First-principles data

Formula; Space group; System; Functional; Remark; Result
SrPt2InSn intermetallic; P2_1/m, monoclinic; -; DFT-r2SCAN; -; "Sr 4d PDOS at EF (states/eV/Sr atom) 0.44; Pt 5d PDOS at EF (states/eV/Pt atom) 0.26; In 5s PDOS at EF (states/eV/In atom) 0.050; In 5p PDOS at EF (states/eV/In atom) 0.57; Sn 5s PDOS at EF (states/eV/Sn atom) 0.073; Sn 5p PDOS at EF (states/eV/Sn atom) 0.46"
Sr2MgAsP; Cmc2_1, orthorhombic; -; r2SCAN+rVV10; -; "hull distance 10 meV/atom; atomization energy per atom 3.72 eV per atom; density 3.69 g cm⁻³"
Fm-3m LaS(100)/P2_1/c As2S3(010) interface; -; -; r2SCAN+rVV10; this method failed a lab check: work of separation; interfacial work of separation 1.46 J/m^2
Y2Nb2GeSi; P4mm, tetragonal; -; DFT-r2SCAN; -; "4p orbital population per Ge atom (occupied states) 3.1; centroid of the occupied Ge 4p PDOS (EF = 0) -2.51 eV; 3p orbital population per Si atom (occupied states) 3.1; centroid of the occupied Si 3p PDOS (EF = 0) -2.51 eV"
C11H14O4; P2_1, monoclinic; -; DFT-HSE06; -; computed E_gap 5.36 eV
ordered In1.5Ga0.5O3; Ia-3, cubic; missing O atom (V_O), in the growth limit that most favours this defect; r2SCAN with HSE06 band edges; further charges may be stable; "formation energy in the +2 charge state with the Fermi level at the valence band maximum -3.94 eV; formation energy in the +1 charge state with the Fermi level at the valence band maximum -1.52 eV; formation energy in the 0 charge state with the Fermi level at the valence band maximum 1.03 eV"
Cs4Pd intermetallic; P4/mcc, tetragonal; -; r2SCAN+rVV10; -; formation energy 0.08 eV per atom
rubidium lanthanum uranium sulfide Rb3La3US8; R-3m, rhombohedral; -; r2SCAN+rVV10; -; magnetic moment per atom 0.13 μ_B/atom
lead technetium oxide Pb15TcO16; I4mm, tetragonal; -; DFT-HSE06; -; computed E_gap 1.05 eV
Au5Al intermetallic; Pmmn, orthorhombic; -; rev-vdW-DF2; doubtful; density of states N(E) averaged over approximately EF ± 0.4 eV 0.269 states/eV per atom
KNaRbIrH6; F-43m, cubic; -; DFT (LDA); -; static relative permittivity 16.7
I4_1md NbAs(001)/F-43m InP(110) interface; -; -; r2SCAN+rVV10; -; minimum interfacial distance 2.53 Å